Task: estimate the r2SCAN meta-GGA result for Hf4BiAs2P (No. 187).
Answer: compression modulus 127 GPa